Simulation summary

We ran r2SCAN+SOC on the (111) facet of Ir6Zr2B (Fm-3m) (18.6 Å thick) and found that its vacuum work function is 5.21 eV. When the (211) facet of GaNiTa4 (P4/nbm) (NM calculation) is calculated with DFT (r2SCAN), the vacuum work function is 4.39 eV. We ran DFT (r2SCAN) on the (11-21) facet of Al2NbTi3 (P-3m1) and found that its vacuum work function is 3.91 eV. We ran DFT (r2SCAN) on the (0001) facet of Ti6O (P-31m) (outermost layer half a layer of O, subsurface 3 Ti) and found that its vacuum work function is 4.30 eV.